First-principles data

Within rVV10, Bi$_{4}$Te$_{3}$S$_{3}$ [Pmn2$_{1}$, no. 31] (shear strain of +0.75% between the [010] and [100] directions) (remark: without LO-TO splitting) is found to have a maximum zone-center phonon frequency (no LO-TO splitting) of 251 cm-1. NaCl-type YbS was studied in DFT-HSE06 (remark: without LO-TO splitting), where its maximum zone-center phonon frequency (no LO-TO splitting) equals 185 cm-1. Experiment gives YbS (Fm-3m) a zone-centre TO phonon of 203 cm⁻¹ (77 K, IR). Within DFT-PBEsol, Sc$_{2}$In$_{3}$GaN$_{6}$ [C2/m, no. 12] (remark: without LO-TO splitting) is found to have a maximum zone-center phonon frequency (no LO-TO splitting) of 601 cm-1. Within r2SCAN+U, NiMnTeO6 [P42nm] (remark: without LO-TO splitting) is found to have a maximum zone-center phonon frequency (no LO-TO splitting) of 760 cm-1.